Simulation summary

Task: estimate the DFT-r2SCAN result for tetragonal calcium squarate [I4_1/amd].
Answer: m* of holes parallel to the (001) plane 4.2 m_e and m*h,∥c 4.0 m_e

Q: What does DFT-r2SCAN give for tetragonal Mo4FeB3 [I4/mcm]?
A: The density is 8.80 g/cc, the formation energy ΔEcp relative to the most competing phases is 24 meV/atom, the energy of cohesion is 6.11 eV atom⁻¹ and the DOS(EF) is 0.47 per eV per atom.

Q: What does r2SCAN+SOC give for electrons in K2(OH)Br [P21/m]?
A: The maximum PF/τ at 300 K is 2.7 ×10¹⁰ W/(m K² s), the maximum PF/τ at 600 K is 7.5 ×10¹⁰ W/(m K² s) and the maximum PF/τ at 900 K is 14 ×10¹⁰ W/(m K² s).

Q: What does r2SCAN+rVV10 give for monoclinic InTeS [P2_1/c]?
A: The formation energy per atom is -0.5 eV atom⁻¹.

Task: estimate the r2SCAN+U result for LiCr(PO4)F [P-1].
Answer: convex hull distance ΔE_hull 0.0 meV/atom and density 3.40 g/cc

Task: estimate the DFT-r2SCAN result for orthorhombic Ba3CrO6 [Cmc2_1].
Answer: vibrational frequency with the highest IR intensity 302 cm⁻¹, integrated molar absorption coefficient of the strongest IR band 1232 km/mol, summed IR intensity ΣI_IR 5783 km/mol and highest polar LO phonon frequency 931 cm⁻¹

Task: estimate the r2SCAN with HSE06's shift result for amorphous Hf0.62Ti0.27Zr0.11O2 (remark: a learned potential made the glass).
Answer: theoretical optical gap E_opt from Tauc extrapolation 4.342 eV and RI at 633 nm 2.175

Task: estimate the DFT-r2SCAN result for orthorhombic Zr3IrS [Cmcm].
Answer: density of states at the Fermi energy 0.39 per eV per atom

Q: What does DFT-r2SCAN give for tetragonal PuIn [P4/mmm]?
A: The largest spin magnetic moment in an atom-centered sphere is 5.40 Bohr magnetons.

Q: What does DFT-r2SCAN give for tetragonal Zr4TaIn3 [I4/mmm]?
A: The bulk modulus B is 112 GPa.

Task: estimate the DFT-r2SCAN result for monoclinic NaLiHfO3 [C2/c].
Answer: hole effective mass at 7° from the a* axis 1.1 m_e, valence-band hole effective mass at an angle of 7° to c 3.8 m_e and hole effective mass along b 5.6 m_e

Q: What does r2SCAN+SOC give for monoclinic Cd2Ge2AsP3 [C2] (remark: The undoped crystal's own electrons and holes change the coefficient by 10 μV/K or more up to 10¹⁸ per cm³ at 900 K, and the second set's often at heavier doping and lower temperature too. Those values hang on the gap, and on giving electrons and holes the same relaxation time. r2SCAN usually makes a gap too narrow. HSE06 gives these bands a gap of 1.34 eV)?
A: The 600 K conductivity-to-relaxation-time ratio (undoped) is 0.00027 ×10¹⁸ per Ω m s and the 900 K conductivity-to-relaxation-time ratio (undoped) is 0.012 ×10¹⁸ per Ω m s.